* F6NaRu in R-3, (0001) in-plane biaxial strain of +1%: PBEsol (remark: doubtful: it relaxed to a cell whose proportions differ from the given one's by over 8%; without LO-TO splitting) highest optical phonon frequency at Γ 652 cm⁻¹
* barium strontium silver germanide (BaSrAgGe<sub>3</sub>) in Fmmm: r²SCAN (remark: metallic, and in good metals electrons carry most of the heat) B/G 1.45, longitudinal speed of sound 4.19 km/s, speed of sound (transverse waves) 2.51 km/s, mean acoustic wave velocity 2.78 km/s, Debye temperature θ<sub>D</sub> 276 K, κ<sub>L</sub>,min 0.57 W m-1 K-1